Computed values

At the DFT (PBE) level, the Ta-W-Co compound Ta$_{2}$WCo$_{9}$ (space group P$\bar{3}$m1) shows a cell volume V (Z = 1) of 142.1 Å³ and a volume per atom of 11.85 Å³.